Simulation summary

Calculations on ordered Hf0.5Ti0.5S3 (#6) with r²SCAN+rVV10 yield an upper limit of the phonon spectrum of 579 1/cm, a maximum longitudinal phonon frequency at the Gamma point of 575 1/cm, an arithmetic mean of the phonon frequencies of 242 1/cm, a θD (from mean phonon frequency) of 464 K, a max. phononic bandgap width of 131 1/cm and a zero-point energy (ZPE) of 45.0 meV atom⁻¹.

With r²SCAN+U, we obtain for TiSnNbO6 (#163) (for T = 300 K) a size of cubic forces relative to harmonic forces in per cent for classical thermal motion of 17, a percentage share of four-phonon interactions in the scattering of heat-conducting phonons of 3 and a Wigner coherence term as a percentage of total κL of 12.

Calculations on Ba2SrAg2 (P4/mbm) with r2SCAN yield a calculated electronic band gap of 0.00 eV.

Calculations on NiAuIn (Imma) (+3% uniaxial strain along [010]) with HISS+SOC yield a volume per atom of 18.2 Å³ per atom.

With rVV10, we obtain for Bi4As2Te3 (P-3m1) a lowest zone-center optical phonon frequency (negative if imaginary) of -25.86 1/cm.

With BEEF-vdW, we obtain for LiAgAl2Te4 (#121) (remark: doubtful) a harmonic mean of the directional hole effective masses of 0.415 mₑ.

Calculations on ordered Cs0.25Na0.75I (#65) with r²SCAN+rVV10 yield a Cs 5p orbital occupancy per atom of 6.0, a DOS-weighted average of E − E_VBM over occupied Cs 5p states of -6.90 eV, an I 5p orbital occupancy per atom of 5.7 and a DOS-weighted average of E − E_VBM over occupied I 5p states of -0.82 eV.

With PBE0, we obtain for Cs4Mg2Cd2BiSb3 (#42) (at a pressure of 1.5 GPa) a calculated minimum direct band gap of 1.438 eV.

Calculations on the F(O)–Si(Hf) center in ordered Hf0.5Zr0.5O2 (#7) (chemically ordered alloy) with PBE0 yield a complex binding energy ((F(O)-Si(Hf))[+] formed from F(O)[+] + Si(Hf)[0], isolated defects minus complex) of 0.81 eV.

With r2SCAN, we obtain for AcRuTlH6 (#156) a minimum ruthenium–hydrogen bond distance d_min of 1.69 angstrom, a minimum thallium–hydrogen bond distance d_min of 2.55 angstrom and a minimum actinium–hydrogen bond distance d_min of 2.58 angstrom.

Calculations on wurtzite BP (P63mc) with r2SCAN yield an EFG tensor eigenvalue Vzz for B of 0.143 ×10²¹ V/m², a quadrupole asymmetry parameter for boron of 0.00, a magnitude of the B quadrupole coupling constant of 0.141 MHz, a highest B NQR frequency of 0.070 MHz, an EFG tensor eigenvalue Vzz for P of 0.56 ×10²¹ V/m² and a quadrupole asymmetry parameter for phosphorus of 0.00.

With r²SCAN+rVV10 shifted to the HSE06 gap, we obtain for phosphorus(III) oxide (#4) a zero-frequency electronic refractive index of 1.87, a clamped-ion dielectric permittivity ε(∞) of 3.51, a refractive index at 589 nm of 1.92, a Δn (long-wavelength limit) of 0.162, a 589 nm birefringence of 0.190 and an Abbe number Vd of 25.

With PBEsol+D3(BJ), we obtain for CuSbTe (#15) (remark: doubtful: it includes the strain energy of another functional's geometry) an E_f of 0.08 eV/atom.

Calculations on Na2PaMoO6 (#12) with r2SCAN yield an antiferromagnetic transition temperature of 24 K, a mean-field transition temperature TMF of 54 K, a paramagnetic Curie temperature θp of -11 K, a magnon bandwidth W of 35 meV and a maximum magnon velocity v_max of 17 km/s.

With r²SCAN shifted to the HSE06 gap, we obtain for La(SeO3)Cl (#62) an optical absorption edge at 1 μm⁻¹ (direct transitions only) of 6.13 eV, a calculated absorption onset energy minus bandgap of 0.04 eV, an optical absorption edge at 10 μm⁻¹ (direct transitions only) of 6.14 eV, a linear absorption coefficient (direct transitions, 589 nm) of 0.00 per μm and a theoretical maximum power conversion efficiency of a 0.5 μm thick solar cell from direct absorption of 0.0 %.

Calculations on strontium hydride chloride (#129) with r²SCAN+rVV10 yield a net magnetic moment μ of 0.00 μB/atom.

With LDA, we obtain for CdAlNO (#26) (remark: doubtful: it includes the strain energy of another functional's geometry) an E_f of -1.65 eV/atom.

Calculations on La2Ru3PtGe4 (#115) with r2SCAN yield an EFG tensor eigenvalue Vzz for La of -11.4 ×10²¹ V/m², a quadrupole asymmetry parameter for lanthanum of 0.04, a magnitude of the La quadrupole coupling constant of 56.9 MHz and a highest La NQR frequency of 12.2 MHz.

Calculations on LiAlTe2 (I-42d) with r²SCAN+rVV10 yield a net magnetic moment μ of 0.00 μB/atom.

Calculations on Ba2ErRuO6 (Fm-3m) with r2SCAN yield a quadrupole asymmetry parameter for oxygen of 0.04, a magnitude of the O quadrupole coupling constant of 3.28 MHz and a highest O NQR frequency of 0.985 MHz.

Calculations on the W(Lu) defect in Lu6WO12 (#148) with r²SCAN with HSE06 band edges (remark: further charges may be stable) yield a no. of unpaired electrons for defect charge +3 of 0.00 and a no. of unpaired electrons for defect charge +2 of 1.

With PBEsol, we obtain for CaAgBi2 (P4/nmm) an elastic constant C33 of 68.84 GPa, an elastic constant C44 of 15.86 GPa, a Hill-averaged Poisson ratio of 0.329, an isotropic aggregate VP of 2.925 km/s, a S-wave velocity of the polycrystalline material of 1.477 km/s and a θD from elastic constants of 166.2 K.

Calculations on Sc2C3N6 (#12) with PET-OMAD-S (machine-learned potential) yield an E_f of -0.76 eV/atom.

With PBEsol+DMFT at 600 K with no U on the anions, paramagnetic, at long wavelengths, we obtain for Fe2Pt2O7 (#14) a long-wavelength index of refraction from dynamical mean-field theory of 2.99.

Calculations on B2SeS2 (#109) with r2SCAN yield a calculated minimum direct band gap of 2.39 eV.

With HSE06, we obtain for the Li(Zn) defect in ZnGa2SiAs4 (#121) a (-/0) level relative to the valence band maximum of 0.02 eV and a (-/0) level's depth below the conduction band minimum of 1.66 eV.

Calculations on Na2Ba2B10O17(OH)2 (#5) (for T = 300 K) with r2SCAN yield a median free path ℓ of the phonons that carry heat of 23 nm, a median group velocity of heat-carrying phonons of 3.3 km/s and a κ-weighted median phonon relaxation time of 6.5 ps.

Calculations on CsAuAs (#64) with r²SCAN+rVV10 yield a calculated electronic band gap of 0.78 eV.

Calculations on the Pb(Al) defect in a-La0.2Al0.2O0.6 (avg. over sites) with r2SCAN (remark: the same calculation in HSE06 failed its lab check; a learned potential made the glass) yield a (0/+) level relative to the valence band maximum of 1.43 eV, a (-/0) level relative to the valence band maximum of 1.19 eV and a (-/+) level relative to the valence band maximum of 1.31 eV.

With r2SCAN, we obtain for the (0 1 0) ScPd2Sn2 surface (#59) (ScPd2Sn2-terminated, with ScPd2Sn2 beneath) a mean of the two principal surface stresses (tension positive) of 1.6 N/m.

With r2SCAN, we obtain for RhAs on Cd2SeTe(001) an interfacial energy of 0.90 J m-2.

With r²SCAN+rVV10, we obtain for the (110) surface of rock-salt YTe (Fm-3m) (ending in half a plane of YTe over YTe) a mean of the two principal surface stresses (tension positive) of 1.1 N/m.